Simulation summary

orthorhombic KBa2NpS5 in No. 71, 237Np Mössbauer spectrum by r2SCAN+rVV10 -> isomeric shift of Np referred to NpAl2 -23 mm/s
tetragonal Rb2KInF6 in No. 87, valence-band holes by r2SCAN + SOC (remark: The holes are so heavy that they may hop rather than move in bands, which the calculation assumes) -> thermopower at 900 K for a doping level of 1e+18 cm⁻³ 907 μV K⁻¹, thermopower at 900 K for a doping level of 1e+19 cm⁻³ 709 μV K⁻¹, thermopower at 900 K for a doping level of 1e+20 cm⁻³ 510 μV K⁻¹, thermopower at 900 K for a doping level of 1e+21 cm⁻³ 311 μV K⁻¹
monoclinic ZnCoF5 in No. 14 by r2SCAN+U -> VB1–VB2 splitting in the spin channel of the VBM 0.00 eV
delta′-Ti2N in I41/amd, Ta substituting for Ti, 1 in 20 by DFT-HSE06 -> density of states within about 0.4 eV of the Fermi energy 0.329 states/eV per atom